Computed values

Q: What does r2SCAN give for LiNbO3-type magnesium metastannate?
A: The highest linear electro-optical (Pockels) coefficient is 2.38 pm/V, the largest EO figure of merit n³r is 17.3 pm/V and the max. EO figure of merit n³r/ε_r (ε_r parallel to the field) is 1.42 pm/V.

Q: What does r2SCAN give for NbZrO4F in P2221?
A: The highest linear electro-optical (Pockels) coefficient is 4.00 pm/V, the largest EO figure of merit n³r is 34.7 pm/V and the max. EO figure of merit n³r/ε_r (ε_r parallel to the field) is 1.21 pm/V.

Q: What does r2SCAN give for barium zinc oxide (BaZnO2) in P3121?
A: The highest linear electro-optical (Pockels) coefficient is 4.16 pm/V, the largest EO figure of merit n³r is 31.5 pm/V and the max. EO figure of merit n³r/ε_r (ε_r parallel to the field) is 2.39 pm/V.

Task: estimate the r2SCAN result for BiAgCa2S4 in Fmm2.
Answer: highest linear electro-optical (Pockels) coefficient 63.8 pm/V, largest EO figure of merit n³r 1904 pm/V and max. EO figure of merit n³r/ε_r (ε_r parallel to the field) 58.1 pm/V

Q: What does r2SCAN give for TeO2 in Ima2?
A: The highest linear electro-optical (Pockels) coefficient is 5.18 pm/V, the largest EO figure of merit n³r is 46.8 pm/V and the max. EO figure of merit n³r/ε_r (ε_r parallel to the field) is 2.98 pm/V.

Task: estimate the r2SCAN result for CaBiGaB2O7 in Cmm2.
Answer: highest linear electro-optical (Pockels) coefficient 5.83 pm/V, largest EO figure of merit n³r 46.7 pm/V and max. EO figure of merit n³r/ε_r (ε_r parallel to the field) 1.74 pm/V

Task: estimate the r2SCAN result for TaCsB2O6 in Pmn21.
Answer: highest linear electro-optical (Pockels) coefficient 1.97 pm/V, largest EO figure of merit n³r 11.5 pm/V and max. EO figure of merit n³r/ε_r (ε_r parallel to the field) 1.05 pm/V

Task: estimate the r2SCAN result for gamma-eucryptite (AlLiSiO4) in Pc.
Answer: highest linear electro-optical (Pockels) coefficient 0.37 pm/V, largest EO figure of merit n³r 1.43 pm/V and max. EO figure of merit n³r/ε_r (ε_r parallel to the field) 0.26 pm/V